Simulation summary

[r2SCAN] Ca2Ru3RhSi4 (space group P-4m2): 3d-projected local density of states at the Fermi level per eV per calcium atom = 0.40, 4d-projected local density of states at the Fermi level per eV per ruthenium atom = 0.60, 4d-projected local density of states at the Fermi level per eV per rhodium atom = 0.26, 3p-projected local density of states at the Fermi level per eV per silicon atom = 0.24
[r2SCAN] SrAl (space group Cmcm): Im ε_inter at ħω = 0.5 eV = 23, Im ε_inter at ħω = 0.75 eV = 17, Im ε_inter at ħω = 1 eV = 19, Im ε_inter at ħω = 1.25 eV = 22, Im ε_inter at ħω = 1.5 eV = 15, Im ε_inter at ħω = 2 eV = 11
[SevenNet-l3i5 (machine-learned potential)] CaMnF6 (space group R-3), +0.5% (0001) biaxial strain: atomic volume = 16.7 Å³ per atom
[r2SCAN+D3(BJ)-ATM+SOC] Ru2Ga3 (space group I4/mmm), uniaxially strained by -0.75% along [100]: atomic volume = 13.6 Å³ per atom
[r2SCAN] FeNiRh2Pt (space group P21/m): formation energy per atom = -0.12 eV/atom
[N12] MgPd4In3 (space group I4/mmm), Zn on the Mg site, 1 out of 4: electronic density of states near the Fermi level (within about 0.4 eV) = 0.347 states/eV per atom
[HSE06] EuPt2(SO4)4 (space group C2/m): calculated VBM–CBM gap = 0.17 eV
[r2SCAN+rVV10] ZnBeTe2 (space group R3m): CBM effective mass = 0.35 m₀